Computed values

[r2SCAN+U] HgNiF6 (R-3, #148): calculated band gap = 1.94 eV
[HSE06] Ca11AlSb9 (Iba2): calculated band gap = 1.46 eV
[HSE06] RbBaRhH6 (F-43m): calculated band gap = 4.24 eV
[HSE06] Hf2NbC3 (001) surface (I4/mmm, #139), 20.4 Å slab: calculated band gap = 0.00 eV
[HSE06] Sc3Al5O12 (Ia-3d, #230): calculated band gap = 5.88 eV
[BEEF-vdW] SnPbCdO2Cl2 (Cm, #8): calculated band gap = 2.44 eV
[HSE06] MnZr4S8 (F-43m, #216): calculated band gap = 0.00 eV
[HSE06] NaCu2TaSe4 (P-42m, #111): calculated band gap = 2.45 eV
[HSE06] KNa2POS3 (Cm), +4.5% biaxial strain in the (001) plane: calculated band gap = 4.32 eV
[HSE06] TlAu2InTe4 (I222): calculated band gap = 0.91 eV
[r2SCAN] Sc6O (P-31m, #162), under 1 GPa pressure: calculated band gap = 0.00 eV
[HSE06] WGe2 (I4/mmm, #139), under uniaxial strain of -1% in the [110] direction: calculated band gap = 0.00 eV
[HSE06] YLaSi2 (Amm2, #38): calculated band gap = 0.00 eV
[GFN1-xTB (tight binding)] ordered Sn0.5Ge3.5C (I-4m2, #119), under uniaxial strain of -0.75% in the [100] direction: calculated band gap = 0.00 eV
[HSE06] C10H10Cl6N2O2U (P-1): calculated band gap = 4.36 eV
[HSE06] Ca4CdF10 (R-3m, #166): calculated band gap = 6.94 eV
[HSE06] Ti2Fe3Sn2 (R3m, #160): calculated band gap = 0.00 eV
[HSE06] LaTixY1−xO3 (x = 0.125) (Pnma, #62), random mixed crystal: calculated band gap = 2.81 eV
[r2SCAN+rVV10] KMgScS3 (P2_1/m, #11): calculated band gap = 2.53 eV
[r2SCAN] CaNiSiGe2 (100) surface (I4mm, #107), 8.4 Å slab: calculated band gap = 0.00 eV
[r2SCAN] Ag2SiS3 (P2_1/c, #14): calculated band gap = 1.85 eV
[HSE06] K3Pm2SmO6 (C2/m, #12) (remark: 4f levels left out): calculated band gap = 5.23 eV
[HSE06] SrCa3Cd4P6 (Cm, #8): calculated band gap = 1.30 eV
[r2SCAN] Fe5Co6Ge (Immm, #71): calculated band gap = 0.00 eV